Simulation summary

HSE run on FeMoO4 (space group I41md) finished: V/N = 10.8 Å³ per atom